r²SCAN run on Sr2LaRh in P4/nmm finished: field gradient Vzz (La) = 3.27 ×10²¹ V/m², field gradient's asymmetry (La) = 0.00, quadrupole coupling size (La) = 16.3 MHz, highest NQR line (La) = 3.49 MHz, field gradient Vzz (Rh) = 0.78 ×10²¹ V/m², field gradient's asymmetry (Rh) = 0.00
r2SCAN+rVV10 run on hydrogen bromide phase III finished: field gradient Vzz (H) = 1.63 ×10²¹ V/m², field gradient's asymmetry (H) = 0.03, quadrupole coupling size (H) = 0.113 MHz, highest NQR line (H) = 0.085 MHz, field gradient Vzz (Br) = 59.2 ×10²¹ V/m², field gradient's asymmetry (Br) = 0.21
r2SCAN+U run on BaYFe2O5 in P4/mmm finished: field gradient Vzz (Ba) = 9.82 ×10²¹ V/m², field gradient's asymmetry (Ba) = 0.00, quadrupole coupling size (Ba) = 56.0 MHz, highest NQR line (Ba) = 28.0 MHz, field gradient Vzz (Y) = 0.90 ×10²¹ V/m², field gradient's asymmetry (Y) = 0.00
r2SCAN+rVV10 run on Na2Sr3CeS6 in C2/m finished: field gradient Vzz (Na) = 0.22 ×10²¹ V/m², field gradient's asymmetry (Na) = 0.26, quadrupole coupling size (Na) = 0.555 MHz, highest NQR line (Na) = 0.281 MHz, field gradient Vzz (Ce) = -1.77 ×10²¹ V/m², field gradient's asymmetry (Ce) = 0.57
r2SCAN+rVV10 run on tristrontium diphosphide in Ia-3 finished: field gradient Vzz (Sr) = -5.60 ×10²¹ V/m², field gradient's asymmetry (Sr) = 0.60, quadrupole coupling size (Sr) = 41.3 MHz, highest NQR line (Sr) = 6.68 MHz
r²SCAN run on ZrPd5Sb in P4/mmm finished: field gradient Vzz (Zr) = 0.44 ×10²¹ V/m², field gradient's asymmetry (Zr) = 0.00, quadrupole coupling size (Zr) = 1.89 MHz, highest NQR line (Zr) = 0.566 MHz, field gradient Vzz (Sb) = 2.82 ×10²¹ V/m², field gradient's asymmetry (Sb) = 0.00
r²SCAN run on Ba6Sr2Ag in P-6m2 finished: field gradient Vzz (Sr) = 0.23 ×10²¹ V/m², field gradient's asymmetry (Sr) = 0.00, quadrupole coupling size (Sr) = 1.68 MHz, highest NQR line (Sr) = 0.281 MHz, field gradient Vzz (Ag) = 0.37 ×10²¹ V/m², field gradient's asymmetry (Ag) = 0.00
r²SCAN run on Hf2ZrNi4Bi2Sb2 in I-42m finished: field gradient Vzz (Hf) = -4.41 ×10²¹ V/m², field gradient's asymmetry (Hf) = 0.00, quadrupole coupling size (Hf) = 360 MHz, highest NQR line (Hf) = 77.1 MHz, field gradient Vzz (Zr) = -0.38 ×10²¹ V/m², field gradient's asymmetry (Zr) = 0.00